r²SCAN gives ZnCo2La [R-3m, rhombohedral] an E_hull of 95 meV atom⁻¹, a cohesive energy (E_coh) of 3.80 eV/atom, a density of states at the Fermi level of 0.58 per eV per atom, a Sommerfeld constant without mass enhancement of 5.48 mJ/(mol K²) and a mass density of 6.97 g/cm^3.